{"compound": "Cu2Ge(PO4)2(OH)2·4H2O", "space_group": "P21/c", "method": "r2SCAN", "vibrational free energy (50 K) [meV/atom]": 164, "vibrational free energy (100 K) [meV/atom]": 163, "vibrational free energy (200 K) [meV/atom]": 156, "vibrational free energy (298 K) [meV/atom]": 145, "vibrational free energy (600 K) [meV/atom]": 83, "vibrational free energy (1000 K) [meV/atom]": -44}
{"compound": "Co₂₁Ga₂B₆", "space_group": "Fm3̄m, cubic", "method": "r2SCAN", "vibrational free energy (50 K) [meV/atom]": 49, "vibrational free energy (100 K) [meV/atom]": 48, "vibrational free energy (200 K) [meV/atom]": 36, "vibrational free energy (298 K) [meV/atom]": 15, "vibrational free energy (600 K) [meV/atom]": -88, "vibrational free energy (1000 K) [meV/atom]": -283}
{"compound": "Cs₂Cu₃TiF₁₂", "space_group": "P2₁/c, monoclinic", "method": "r2SCAN", "vibrational free energy (50 K) [meV/atom]": 45, "vibrational free energy (100 K) [meV/atom]": 41, "vibrational free energy (200 K) [meV/atom]": 24, "vibrational free energy (298 K) [meV/atom]": -3, "vibrational free energy (600 K) [meV/atom]": -124, "vibrational free energy (1000 K) [meV/atom]": -342}
{"compound": "CaPtSn", "space_group": "Pnma, orthorhombic", "method": "r2SCAN", "vibrational free energy (50 K) [meV/atom]": 23, "vibrational free energy (100 K) [meV/atom]": 17, "vibrational free energy (200 K) [meV/atom]": -8, "vibrational free energy (298 K) [meV/atom]": -44, "vibrational free energy (600 K) [meV/atom]": -199, "vibrational free energy (1000 K) [meV/atom]": -464}